Simulation summary

formula  space group  functional  remark  result
MnNbF6  P-1  r2SCAN+U+rVV10  -  unit-cell volume 109.8 Å³; number of formula units Z 1
RhPt  P4/mmm  DFT-r2SCAN  -  unit-cell volume 28.98 Å³; number of atoms in the cell 2
LuCuS2  P3m1  revPBE  -  unit-cell volume 81.43 Å³; number of formula units Z 1; volume per atom 20.36 Å³
PdPtGeSi  Pmn21  PET-OMat-S (machine-learned potential)  -  unit-cell volume 127.7 Å³; number of formula units Z 2; volume per atom 15.97 Å³
Pt3Pd5  Cmm2  EAM (force field)  -  unit-cell volume (16 atoms) 234.7 Å³; volume per atom 14.67 Å³
Cr2Fe5Pd3  P2/m  DFT-PBEsol  doubtful  unit-cell volume 122.6 Å³; number of formula units Z 1
Cs8Te3  Pm-3m  DFT-PBE  -  unit-cell volume (Z = 1) 758.2 Å³
Sc2Al  P6_3/mmc  MACE-MPA-0 (machine-learned potential)  -  unit-cell volume 127.5 Å³; number of formula units Z 2
BiSn2Se3Br  P4/mmm  r2SCAN+rVV10  -  unit-cell volume (7 atoms) 205.3 Å³
Hf4Pd2AgAu5  I4mm  DFT-r2SCAN  -  unit-cell volume 428.4 Å³; number of atoms in the cell 24; volume per atom 17.85 Å³
BaPAs  P2_1/m  DFT-PBEsol  -  unit-cell volume 158.3 Å³; number of formula units Z 2
Ta6V7  R-3m  BEEF-vdW  -  unit-cell volume (hexagonal axes) 617.0 Å³; number of formula units Z 3
LaFeTeO6  P-31c  r2SCAN+U  -  unit-cell volume (Z = 2) 245.2 Å³
K4Ag3Br10  I4/mmm  r2SCAN+rVV10  -  unit-cell volume 1046 Å³; number of atoms in the cell 34; volume per atom 30.75 Å³
Ac3BC2N  Cmcm  DFT-r2SCAN  -  unit-cell volume 608.7 Å³; number of formula units Z 4; volume per atom 21.74 Å³
ordered Hf0.5Zr0.5O2  P-4m2  revPBE  -  unit-cell volume 69.97 Å³; number of atoms in the cell 6; volume per atom 11.66 Å³
CdThMo3O12  P6_3/m  DFT-r2SCAN  -  unit-cell volume (Z = 2) 532.4 Å³
LaRhBiO6  P312  DFT-r2SCAN  -  unit-cell volume 130.4 Å³; number of formula units Z 1; volume per atom 14.49 Å³
ScPb2NbO6  Amm2  DFT-r2SCAN  -  unit-cell volume 280.0 Å³; number of formula units Z 2
HfSiN2O  Cm  DFT-PBE  -  unit-cell volume (20 atoms) 290.9 Å³
Ba3Cd2Sc2As2O5  I4/mmm  DFT-r2SCAN  -  unit-cell volume (Z = 2) 525.3 Å³
bismuth oxyselenide (Bi2O2Se)  I4/mmm  r2SCAN+rVV10  -  unit-cell volume 183.4 Å³; number of formula units Z 2; volume per atom 18.34 Å³
Ba3Fe2PbO9  P-3m1  DFT-PBEsol  -  unit-cell volume (15 atoms) 196.1 Å³
B-Ta2O5  C2/c  DFT-r2SCAN  -  unit-cell volume (Z = 4) 336.8 Å³
MgMn2I6  P-31m  r2SCAN+U+rVV10  -  unit-cell volume (9 atoms) 306.4 Å³
TaCoNi2  P4/mmm  DFT-r2SCAN  -  unit-cell volume (4 atoms) 47.46 Å³; volume per atom 11.86 Å³
KYCrO3  Imm2  MACE-MPA-0 (machine-learned potential)  not the ground state  unit-cell volume 173.7 Å³; number of formula units Z 2
WAl2  P6422  DFT-PBEsol  -  unit-cell volume (9 atoms) 136.1 Å³
SrAg2Al3  P6/mmm  DFT-r2SCAN  -  unit-cell volume (6 atoms) 121.0 Å³
InB5N3As3  Cm  PET-OMAD-S (machine-learned potential)  -  unit-cell volume (Z = 2) 291.1 Å³; volume per atom 12.13 Å³
LiAgIn2Se4  Fmm2  DFT-r2SCAN  -  unit-cell volume 865.0 Å³; number of atoms in the cell 32
RbFeTe2  C2/c  r2SCAN+rVV10  -  unit-cell volume 556.8 Å³; number of atoms in the cell 16